Computed values

compound, space group, functional, density [g/cm³], energy above competing phases [meV/atom], cohesive energy [eV/atom], states at Fermi level [per eV per atom]
RbHfAsSe, "Pmmn, orthorhombic", r²SCAN, 5.44, 31, 4.40, 0.00